Computed values

At the r2SCAN+rVV10 level, Cu3Y7Te12 [P1] shows a mean Bader basin volume (Y) of 16.2 Å³, a mean Bader basin volume (Cu) of 15.8 Å³ and a mean Bader basin volume (Te) of 42.7 Å³.
According to r2SCAN, bixbyite Lu2O3 has a mean Bader basin volume (Lu) of 12.3 Å³ and a mean Bader basin volume (O) of 15.0 Å³.
According to r2SCAN+U, Ce3Th2O9 [Cm] has a mean Bader basin volume (Ce) of 17.8 Å³, a mean Bader basin volume (Th) of 17.3 Å³ and a mean Bader basin volume (O) of 14.3 Å³.
According to r2SCAN, PdMo2Hf3 [Cmmm] has a mean Bader basin volume (Hf) of 14.6 Å³, a mean Bader basin volume (Mo) of 21.3 Å³ and a mean Bader basin volume (Pd) of 21.9 Å³.